Computed values

- β-manganese dioxide (space group P4₂/mnm): SevenNet-0 (machine-learned potential) cell volume V (Z = 2) 58.46 Å³, volume per atom 9.743 Å³
- HgMgSeTe (space group R3m): MACE-MPA-0 (machine-learned potential) cell volume V (hexagonal axes) 387.6 Å³, number of formula units Z 3
- CoNi₂Al₃ (space group P-3m1): SevenNet-l3i5 (machine-learned potential) cell volume V 71.32 Å³, number of atoms in the cell 6
- Zr2PdSi2 (space group C2/m): DFT (r2SCAN) cell volume V 341.7 Å³, number of formula units Z 4
- Ta₅Pd₂ (space group I4/mmm): DFT (r2SCAN) cell volume V (14 atoms) 239.1 Å³, volume per atom 17.08 Å³
- TaWV₂Ge₂ (space group P4mm): DFT (PBEsol) cell volume V 87.49 Å³, number of formula units Z 1
- Fe2TeS3 (space group Pm): DFT (PBEsol) cell volume V 89.71 Å³, number of formula units Z 1
- NiIr₃Si₂ (space group P2₁/m): DFT (r2SCAN) cell volume V (Z = 2) 153.8 Å³
- Ca₄SnAs (space group P4/mmm): r²SCAN+D3(BJ) cell volume V 187.4 Å³, number of atoms in the cell 6
- CaV₄O₉ (space group P4/n): r²SCAN+U cell volume V 345.2 Å³, number of formula units Z 2
- tantalum monoboride (TaB) (space group Fm-3m): r²SCAN+rVV10 cell volume V (Z = 4) 95.76 Å³
- YZr₃Ir₂ (space group Fd-3m): DFT (r2SCAN) cell volume V 2070 Å³, number of atoms in the cell 96